Calculated properties

Within DFT (r2SCAN), glassy Ta0.95W0.05O2.52 (remark: a learned potential made the glass) is found to have a static dielectric constant of 20.143.
glassy Zn0.41In0.29Si0.23Sn0.07O1.45 was studied in DFT (r2SCAN) (remark: a learned potential made the glass), where its static dielectric constant equals 11.527.
glassy In0.55Sn0.45Ox was studied in DFT (r2SCAN) (remark: a learned potential made the glass), where its static dielectric constant equals 15.1.
glassy La0.5Y0.22Hf0.16Zr0.12O1.64 was studied in DFT (r2SCAN) (remark: a learned potential made the glass), where its static dielectric constant equals 23.098.